r2SCAN with spin–orbit coupling gives holes in Sr2Zn2O2SeS (space group P3m1) a 300 K Seebeck coefficient when doped to 1e+18 carriers per cubic centimeter of 462 uV/K, a 300 K Seebeck coefficient when doped to 1e+19 carriers per cubic centimeter of 265 uV/K, a 300 K Seebeck coefficient when doped to 1e+20 carriers per cubic centimeter of 87 uV/K and a 300 K Seebeck coefficient when doped to 1e+21 carriers per cubic centimeter of 38 uV/K.

r2SCAN+rVV10 gives Ag$_{2}$In$_{2}$GeSe$_{6}$ (space group Cc) a ΔH$_{f}$ of -0.45 eV per atom.

r2SCAN shifted to the HSE06 gap gives Li$_{2}$CaSiO$_{4}$ (space group I$\bar{4}$2m) a real part of the refractive index at 589 nm with the electric field perpendicular to c of 1.68 and a n$_{c}$(589 nm) of 1.70.

DFT (r2SCAN) predicts that MnAgZn2 (space group Fm-3m) has a first-neighbor distance r(Ag–Zn) of 2.69 Å and a first-neighbor distance r(Mn–Zn) of 2.69 Å.

DFT (r2SCAN) gives full-Heusler ZrNi$_{2}$In a lowest optical-branch frequency at the BZ center (negative for an imaginary mode) of 98.95 cm-1.

r2SCAN+rVV10 gives a neutral Ge-on-Mn antisite defect (site 1 of 3) in Mn$_{4}$Fe$_{2}$GeSi (space group P$\bar{4}$m2) (simulation box of 32 atoms) an electronic DOS in a window of about ±0.4 eV centered on the Fermi energy of 0.615 states/eV per atom, a near-E$_{F}$ spin polarization of -6.35 %, a total magnetization of the cell of 60.89 Bohr magnetons and a largest local spin magnetic moment μ$_{spin}$ of 3.305 Bohr magnetons.

r2SCAN+U gives SrFe(PO$_{4}$)F$_{2}$ (space group P2$_{1}$/c) a first-neighbor distance r(P–O) of 1.51 Å, a first-neighbor distance r(Fe–O) of 1.93 Å, a first-neighbor distance r(Fe–F) of 1.94 Å and a first-neighbor distance r(Sr–F) of 2.53 Å.

r2SCAN with spin–orbit coupling gives negative charge carriers (e⁻) in SiSeS (space group P2$_{1}$/c) a 900 K Seebeck coefficient when doped to 1e+18 carriers per cubic centimeter of -750 uV/K, a 900 K Seebeck coefficient when doped to 1e+19 carriers per cubic centimeter of -552 uV/K, a 900 K Seebeck coefficient when doped to 1e+20 carriers per cubic centimeter of -354 uV/K and a 900 K Seebeck coefficient when doped to 1e+21 carriers per cubic centimeter of -160 uV/K.

r2SCAN+rVV10 with HSE06 band edges predicts that InTaO$_{4}$ ($\bar{1}$11) covered by Mo (110) has a φ$_{Bn}$ of 1.82 eV.

r2SCAN with spin–orbit coupling gives negative charge carriers (e⁻) in Rb$_{2}$Ba$_{3}$Cu$_{2}$Sb$_{2}$S$_{10}$ (space group C2/m) a 900 K Seebeck coefficient when doped to 1e+18 carriers per cubic centimeter of -718 uV/K, a 900 K Seebeck coefficient when doped to 1e+19 carriers per cubic centimeter of -523 uV/K, a 900 K Seebeck coefficient when doped to 1e+20 carriers per cubic centimeter of -325 uV/K and a 900 K Seebeck coefficient when doped to 1e+21 carriers per cubic centimeter of -130 uV/K.

r2SCAN+rVV10 predicts that Mg3HgTe4 (space group P-43m) (at 300 K) has a phonon frequency below which 50% of the heat is carried for a grain size of 100 nm of 48 cm-1 and a phonon frequency below which 90% of the heat is carried for a grain size of 100 nm of 86 cm-1.

r2SCAN+SOC predicts that a (001)-oriented surface of W$_{3}$GaAl$_{3}$Ge$_{2}$ (space group C2) (film 6.7 angstroms in thickness) (remark: doubtful: it includes the strain energy of another functional's geometry) has a surface energy of 2.13 J m⁻².

optB88-vdW gives Li$_{7}$TaO$_{6}$ (space group R3) a computed energy gap of 4.39 eV.

hybrid DFT (HSE06) gives Na$_{2}$PbZn$_{2}$S$_{4}$ (space group C2/m) an atomic volume of 23.9 Å³/atom.

r2SCAN+U predicts that FeGa$_{7}$(BAs$_{4}$O$_{16}$)(AsO$_{4}$)$_{5}$ (space group C2) has a shear modulus G of 24 GPa and a modulus of elasticity in tension of 60 GPa.

r2SCAN+rVV10 predicts that phosphorene/ZrS$_{2}$ bilayer (remark: unreliable, as it has next to no gap) has an areal binding energy of 16.4 meV/Å^2, a van der Waals gap of 3.39 Å and an interface dipole (ID) of -0.122 eV.